Compound  Space group  Case  Theory  Remark  Result
Ga3NAsSb  Imm2  (010) surface, 7.8 Å film  DFT-r2SCAN  -  work function φ 3.93 eV
tetragonal Cu2ZnSiTe4  I-4, tetragonal  -  DFT-HSE06  -  E_f -0.32 eV atom⁻¹
Cs2RaP2O6  R-3m  -  DFT-r2SCAN  -  energy above the convex hull 12 meV/atom; cohesive energy 5.00 eV atom⁻¹; calculated density 4.90 g/cm^3; E_form (SOC) -2.575 eV atom⁻¹
orthorhombic KHgF3  Pnma, orthorhombic  -  PBEsol with ACBN0's U's  -  average p-shell U value of the most electronegative anion from the ACBN0 functional 6.3 eV
rhombohedral Sc2NiZn3  R-3m, rhombohedral  -  DFT-r2SCAN  -  average QTAIM atomic volume of Sc 11.9 Å³; average QTAIM atomic volume of Ni 18.0 Å³; average QTAIM atomic volume of Zn 17.3 Å³
triclinic Ti2O(PO4)2  P-1, triclinic  -  DFT-r2SCAN  -  45 component of the elastic stiffness tensor in Voigt notation -5.1 GPa; 46 component of the elastic stiffness tensor in Voigt notation -6.3 GPa; 56 component of the elastic stiffness tensor in Voigt notation -3.3 GPa
monoclinic C8H16MnN8O6  P21/c, monoclinic  -  r2SCAN+rVV10  -  energy separation to the next valence band of the same spin 0.00 eV; ΔE to VB top of opposite spin 1.26 eV
cubic YbCu4Cd  F-43m, cubic  -  DFT-r2SCAN  -  4d orbital population per Cd atom (occupied states) 9.9; barycentre of the filled part of the Cd 4d band referenced to the Fermi energy -9.13 eV
monoclinic Sr6NiRu2O12  C2/m, monoclinic  at 300 K  r2SCAN+U  -  median mean free path of heat-carrying phonons 32 nm; median group velocity vg of the heat carriers 3.2 km/s; thermal-conductivity-weighted median phonon lifetime 9.0 ps
stannite-type Cu2ZnGeS4  -  -  DFT-r2SCAN  -  electron-phonon contribution to the band gap temperature coefficient at 300 K (fixed lattice) -0.17 meV/K; fixed-lattice el-ph contribution to ΔEg(ZPR) -61 meV; fixed-lattice el-ph ΔEg(300 K) including ZPR -87 meV
tetragonal ZrNiPt2  P4/mmm, tetragonal  -  DFT-r2SCAN  -  E_f -0.91 eV atom⁻¹
tetragonal RhAl8  I4/mmm, tetragonal  -  DFT-r2SCAN  -  bare Drude plasma energy 7.31 eV; minimum Drude plasma frequency over polarization directions 6.65 eV; lowest plasmon energy 16.86 eV; −Re(ε)/Im(ε) at a wavelength of 633 nm 0.79; αs (opaque sample) 22 %; VLT (10 nm film) 14 %
triclinic CaCo3V4O12  P1, triclinic  -  DFT-HSE06  -  highest Co on-site moment magnitude within atom-centered spheres 2.57 μB; highest V on-site moment magnitude within atom-centered spheres 0.79 μB
hexagonal ordered TiZnGa0.5Al0.5  P-6m2, hexagonal  -  DFT-r2SCAN  -  average QTAIM atomic volume of Ti 11.9 Å³; average QTAIM atomic volume of Zn 18.3 Å³; average QTAIM atomic volume of Ga 18.0 Å³; average QTAIM atomic volume of Al 12.7 Å³
BaCaMg6  Amm2  -  DFT-r2SCAN  -  density of electronic states at εF 0.61 per eV per atom
Bi3InO6  Cmc21  -  r2SCANh  -  electronic part of the relative permittivity (εel) 5.37; lowest zone-centre optical mode frequency -113 cm^-1; maximum zone-center phonon frequency with LO-TO splitting 641 cm^-1
trigonal Ti2Sn3S4Se6  P3m1, trigonal  on the lattice of Hf2Sn3S4Se6  r2SCAN+D3(BJ)  -  softest optical mode frequency at q = 0 (negative if unstable) -86.86 cm^-1
orthorhombic Sc3Zr4Al  Immm, orthorhombic  -  DFT-r2SCAN  -  shear modulus G 41.5 GPa; modulus of elasticity in tension 106 GPa; Poisson's ratio (μ) 0.28; calculated density 4.78 g/cm^3; modulus of hydrostatic compression 78.9 GPa; universal anisotropy index A^U 1.1
polar orthorhombic HfO2  Pca21, orthorhombic  F_{O}-Sc_{Hf} complex  DFT-r2SCAN  -  complex binding energy (energy released on pairing) for (F_{O}–Sc_{Hf})^+1 from F_{O}^+1 + Sc_{Hf}^0 0.29 eV; complex binding energy (energy released on pairing) for (F_{O}–Sc_{Hf})^0 from F_{O}^+1 + Sc_{Hf}^-1 0.49 eV; complex binding energy (energy released on pairing) for (F_{O}–Sc_{Hf})^-2 from F_{O}^-1 + Sc_{Hf}^-1 0.24 eV
triclinic SbTeF7  P1, triclinic  -  r2SCAN+rVV10  -  K0 21 GPa
DyGa3  R-3m  -  DFT-r2SCAN  -  Dy 5d partial density of states at the Fermi level per eV per Dy atom 0.32; Ga 4s partial density of states at the Fermi level per eV per Ga atom 0.063; Ga 4p partial density of states at the Fermi level per eV per Ga atom 0.17
hexagonal PdPtNi6  P-6m2, hexagonal  spins alternating (0001) planes  WC  -  calculated electronic band gap 0.00 eV
LiMn2O2(PO4)2  P1  -  r2SCAN+U  -  effective density of states in the valence band at 300 K 4.7e+20 per cm³; energy separation to the next valence band of the same spin 0.12 eV; ΔE to VB top of opposite spin 0.19 eV
Tl2SeSO5  P1  -  DFT-r2SCAN  -  softest optical mode frequency at q = 0 (negative if unstable) 28.49 cm^-1
tetragonal SrTe3  P-421m, tetragonal  at 0.5 GPa  DFT-HSE06  -  calculated Eg^dir 1.563 eV
tetragonal CdNbPt2  P4/mmm, tetragonal  -  DFT (LDA)  -  K0 213 GPa
monoclinic ZrMoO5  C2/c, monoclinic  (100) surface, terminated by O over O and ZrMoO  DFT-r2SCAN  -  half the trace of the surface stress tensor (tensile positive) 1.5 N/m
Cd2Hg3ZnS6  Cm  -  GAM  -  calculated electronic band gap 0.56 eV
triclinic C17H10N2O4  P-1, triclinic  -  r2SCAN+rVV10  -  average net Bader charge per C atom 0.37 e; average net Bader charge per H atom 0.10 e; average net Bader charge per O atom -1.20 e; average net Bader charge per N atom -1.27 e
rhombohedral BaMg4Ag2  R-3m, rhombohedral  -  DFT-r2SCAN  -  density of electronic states at εF 0.48 per eV per atom
K5YbMo4O16  C2/c  -  DFT-HSE06  -  calculated electronic band gap 4.67 eV
InP  -  S_{P}-V_{In} complex  DFT-HSE06  S_P–v_In(+4) can rearrange into a lower defect; the host may rearrange around S_P–v_In(+4); S_P–v_In(+1) can rearrange into a lower defect; S_P–v_In can rearrange into a lower defect; at or just beyond a band edge in HSE06  charge-state transition level (+4/+1) referenced to the VBM -0.08 eV; charge-state transition level (+4/+1) under the CBM 1.43 eV